Values from experiment

- YSe (rock-salt, Fm-3m, Z = 4): volume of the unit cell (experimental) 186.2 Å³, or 23.27 Å³ per atom